{"compound": "KTaO3", "space_group": "R3m", "method": "GGA-PBE", "volume of the conventional unit cell (hexagonal axes, Z = 3) [Å³]": 195.9}
{"compound": "C12H14AgF6N6P", "space_group": "C2/c", "method": "r2SCAN+rVV10", "cell volume (160 atoms) [Å³]": 1490, "volume per atom [Å³]": 9.310}
{"compound": "VSb", "space_group": "Cmcm", "method": "r2SCAN+rVV10", "unit cell volume (8 atoms) [Å³]": 166.0}
{"compound": "Ag5Si", "space_group": "P-62m", "method": "r²SCAN", "unit cell volume [Å³]": 100.9, "number of atoms in the cell": 6}
{"compound": "BaCaAu2Sb2", "space_group": "P-3m1", "method": "LDA", "unit-cell volume (6 atoms) [Å³]": 155.5}
{"compound": "SiGe", "space_group": "Pmma", "method": "r²SCAN", "volume of the conventional unit cell (4 atoms) [Å³]": 85.33}
{"compound": "Co5Ir", "space_group": "P-62m", "method": "r²SCAN", "volume of the conventional unit cell [Å³]": 68.40, "number of formula units Z": 1}
{"compound": "NaGdRuH6", "space_group": "F-43m", "method": "GGA-PBEsol", "cell volume (36 atoms) [Å³]": 340.8}
{"compound": "WTiN2", "space_group": "P3m1", "method": "PET-OMat-S (machine-learned potential)", "unit-cell volume [Å³]": 80.41, "number of formula units Z": 2}
{"compound": "ZnP4", "space_group": "P21/c", "method": "LDA", "unit cell volume (Z = 2) [Å³]": 174.5}
{"compound": "Ir2Cu3Al3", "space_group": "P-62m", "method": "SevenNet-l3i5 (machine-learned potential)", "volume of the conventional unit cell (Z = 1) [Å³]": 115.0}
{"compound": "barium monoferrite (BaFe2S4)", "space_group": "I4/m", "method": "HSE", "unit cell volume (14 atoms) [Å³]": 338.1}
{"compound": "EuMnO3", "space_group": "Pnma", "method": "r2SCAN+U", "volume of the conventional unit cell (20 atoms) [Å³]": 227.6, "volume per atom [Å³]": 11.38}
{"compound": "Cs6FeMo2O10", "space_group": "P-1", "method": "r2SCAN+U", "cell volume [Å³]": 962.9, "number of formula units Z": 2, "volume per atom [Å³]": 25.34}
{"compound": "Ga2AlPAs2", "space_group": "P3m1", "method": "GGA-PBEsol", "unit cell volume (6 atoms) [Å³]": 131.3}
{"compound": "W2Mo3", "space_group": "I4/mmm", "method": "N12", "unit-cell volume [Å³]": 155.7, "number of formula units Z": 2}